Calculated properties

Compound  Symmetry  Functional  Result
Li-Zr-Nb-Co compound LiZrNbCo  Pmm2, orthorhombic  DFT (r2SCAN)  cell volume (Z = 2) 125.8 Å³; volume per atom 15.73 Å³
hafnium cobalt arsenide HfCoAs  Pnma, orthorhombic  DFT (r2SCAN)  cell volume 175.7 Å³; number of formula units Z 4; volume per atom 14.64 Å³
Ga-Al compound Ga3Al13  Amm2, orthorhombic  DFT (r2SCAN)  cell volume 514.9 Å³; number of formula units Z 2
manganese bismuth aluminum oxide MnBi2AlO6  R3, rhombohedral  DFT (r2SCAN)  cell volume (hexagonal axes, 30 atoms) 353.9 Å³